First-principles data

CHGNet 0.3.0 (machine-learned potential) gives HfTa3 (Cmmm) a cell volume V of 154.2 Å³ and a number of atoms in the cell of 8.
DFT-r2SCAN predicts that TaAl (No. 129) has a cell volume V (Z = 2) of 68.83 Å³.
DFT-HSE06 gives ordered CdSn<sub>0.5</sub>Ge<sub>0.5</sub>P<sub>2</sub> (No. 82) a cell volume V of 383.4 Å³ and a number of atoms in the cell of 16.
HSEsol predicts that LiNbO3-type zinc metatitanate (No. 161) has a cell volume V (hexagonal axes, 30 atoms) of 298.8 Å³.
DFT-r2SCAN gives La<sub>2</sub>YRhPd<sub>2</sub>Sn<sub>3</sub> (No. 38) a cell volume V (18 atoms) of 413.8 Å³ and a volume per atom of 22.99 Å³.
OFR2 gives PtGe2 (Fm-3m) a cell volume V (Z = 4) of 215.0 Å³.
DFT-r2SCAN gives barium hexaboride (No. 221) a cell volume V (Z = 1) of 77.70 Å³ and a volume per atom of 11.10 Å³.
BEEF-vdW predicts that Rb2P3N3 (Fmmm) has a cell volume V of 896.8 Å³ and a number of formula units Z of 4.
DFT-r2SCAN predicts that Re<sub>2</sub>FeSi (No. 44) has a cell volume V of 103.1 Å³ and a number of atoms in the cell of 8.
DFT-r2SCAN predicts that FeCoSb (No. 216) has a cell volume V of 192.7 Å³, a number of formula units Z of 4 and a volume per atom of 16.06 Å³.
DFT (LDA) predicts that TiTaC<sub>2</sub> (No. 10) has a cell volume V of 123.1 Å³, a number of formula units Z of 3 and a volume per atom of 10.26 Å³.
DFT-r2SCAN gives La<sub>5</sub>RuSn<sub>2</sub> (No. 55) a cell volume V (Z = 2) of 511.0 Å³.
DFT-r2SCAN predicts that Na<sub>2</sub>CoS<sub>2</sub> (No. 72) has a cell volume V (Z = 4) of 404.4 Å³.
r2SCAN+U predicts that V<sub>2</sub>O<sub>3</sub>F<sub>3</sub> (No. 1) has a cell volume V of 295.0 Å³ and a number of formula units Z of 3.
MACE-MPA-0 (machine-learned potential) predicts that Ti<sub>5</sub>Se<sub>3</sub>S (No. 8) has a cell volume V (18 atoms) of 322.3 Å³ and a volume per atom of 17.90 Å³.
DFT-r2SCAN predicts that KCuGaF6 (P4/nmm) has a cell volume V of 245.9 Å³, a number of atoms in the cell of 18 and a volume per atom of 13.66 Å³.
DFT-r2SCAN gives Na<sub>3</sub>Y<sub>3</sub>NpS<sub>8</sub> (No. 166) a cell volume V (hexagonal axes) of 1096 Å³, a number of atoms in the cell of 45 and a volume per atom of 24.36 Å³.
rMS-RPBEl predicts that CsRbN<sub>3</sub>I (No. 90) has a cell volume V of 404.6 Å³, a number of atoms in the cell of 12 and a volume per atom of 33.72 Å³.
DFT-r2SCAN predicts that Sr<sub>2</sub>AlBiO<sub>6</sub> (No. 87) has a cell volume V (Z = 2) of 251.3 Å³ and a volume per atom of 12.56 Å³.
DFT-r2SCAN gives ordered WNi<sub>3</sub>Mg<sub>0.5</sub>Zn<sub>1.5</sub> (No. 107) a cell volume V of 296.5 Å³, a number of atoms in the cell of 24 and a volume per atom of 12.36 Å³.
PET-MAD-S 1.6+D3(BJ) (machine-learned potential) gives ZnPS<sub>3</sub> (No. 12) a cell volume V (Z = 4) of 392.6 Å³ and a volume per atom of 19.63 Å³.
DFT-r2SCAN gives Mg<sub>8</sub>Au<sub>2</sub>Ga (No. 12) a cell volume V of 437.4 Å³ and a number of atoms in the cell of 22.
DFT (LDA) predicts that CSi<sub>3</sub> (No. 115) has a cell volume V of 57.56 Å³ and a number of atoms in the cell of 4.
DFT-PBEsol gives Li<sub>4</sub>IrO<sub>4</sub> (No. 87) (remark: not the ground state) a cell volume V (Z = 2) of 185.6 Å³.
MACE-MPA-0 (machine-learned potential) gives TaVNb2O10 (P1) a cell volume V (Z = 1) of 196.8 Å³ and a volume per atom of 14.06 Å³.
DFT-PBEsol predicts that IrAl<sub>2</sub> (No. 225) has a cell volume V of 200.5 Å³ and a number of atoms in the cell of 12.
MS-B86bl gives Ag2TiSe3 (Imm2) a cell volume V of 314.9 Å³, a number of atoms in the cell of 12 and a volume per atom of 26.24 Å³.
DFT-PBE gives rutile (titanium dioxide) a cell volume V (6 atoms) of 63.95 Å³.
DFT-r2SCAN predicts that fcc tungsten has a cell volume V of 65.03 Å³ and a number of atoms in the cell of 4.
DFT-r2SCAN gives silver indium telluride (No. 38) a cell volume V (32 atoms) of 1097 Å³ and a volume per atom of 34.27 Å³.
GFN1-xTB (tight binding) predicts that In<sub>3</sub>AlN<sub>4</sub> (No. 6) has a cell volume V of 128.4 Å³ and a number of formula units Z of 1.
DFT-r2SCAN gives GaTiN<sub>2</sub> (No. 160) a cell volume V (hexagonal axes, Z = 18) of 751.7 Å³.